Simulation summary

Zn₂GeSiN₄ [I4̄2m] was studied in evGW0@r2SCAN, where its calculated lowest direct band-gap energy E_dir equals 3.619 eV. Hf₂ZrTiO₈ [I4̄2m] was studied in HISS, where its calculated lowest direct band-gap energy E_dir equals 6.138 eV.